Computed values

Formula & Space group & Method & Compression modulus [GPa] \\
\hline
AgFe$_2$Mo$_3$O$_{12}$ & P-1, triclinic & r2SCAN+U & 51 \\
HISSr & P6$_3$mc, hexagonal & DFT-PBEsol & 21 \\